First-principles data

| compound | symmetry | functional | unit cell volume (16 atoms) [Å³] | volume per atom [Å³] |
|---|---|---|---|---|
| Pd2InMg | Fm-3m | rev-vdW-DF2 | 270.9 | 16.93 |